Simulation summary

crystal  symmetry  theory  result
Co$_2$PdPt$_6$  C2/m  DFT-r2SCAN  shortest Co–Pt bond length 2.70 angstrom; shortest Pt–Pt distance 2.70 angstrom; shortest Pd–Pt bond length 2.71 angstrom
NiBi$_4$  P4/nbm  r2SCAN+rVV10  shortest Ni–Bi bond length 2.84 angstrom
La$_5$Ni$_2$Au$_2$  Cmce  DFT-r2SCAN  shortest Ni–Ni distance 2.61 angstrom; shortest La–Ni bond length 2.79 angstrom; shortest La–Au bond length 3.14 angstrom
RbLuCuTe$_3$  Cmcm  r2SCAN+rVV10  shortest Cu–Te bond length 2.59 angstrom; shortest Lu–Te bond length 2.98 angstrom; shortest Rb–Te bond length 3.63 angstrom
Rb$_3$NdAc$_2$Te$_6$  C2/m  r2SCAN+rVV10  shortest Nd–Te bond length 3.21 angstrom; shortest Ac–Te bond length 3.33 angstrom; shortest Rb–Te bond length 3.63 angstrom
LaAu$_2$Bi  P6$_3$/mmc  r2SCAN+rVV10  shortest Au–Au distance 2.78 angstrom; shortest Au–Bi bond length 3.00 angstrom; shortest La–Au bond length 3.16 angstrom
CsTlGa$_2$Br$_8$  R$\bar{3}$  r2SCAN+rVV10  shortest Ga–Br bond length 2.33 angstrom; shortest Tl–Br bond length 3.31 angstrom; shortest Cs–Br bond length 3.73 angstrom
ScPd$_3$Zn$_2$  Cmmm  DFT-r2SCAN  shortest Pd–Zn bond length 2.66 angstrom; shortest Sc–Pd bond length 2.73 angstrom
tetragonal potassium tetrahydroborate  -  DFT-r2SCAN  shortest B–H bond length 1.22 angstrom; shortest K–H bond length 2.76 angstrom
bonattite (CuSO$_4$·3H$_2$O)  -  r2SCAN+rVV10  shortest H–O bond length 0.98 angstrom; shortest S–O bond length 1.47 angstrom; shortest Cu–O bond length 1.94 angstrom
FrCe(SO4)2  P-3  r2SCAN+U  shortest S–O bond length 1.45 angstrom; shortest Ce–O bond length 2.38 angstrom; shortest Fr–O bond length 3.33 angstrom
Hf$_4$GeSi  I422  DFT-r2SCAN  shortest Ge–Si bond length 2.61 angstrom; shortest Hf–Ge bond length 2.81 angstrom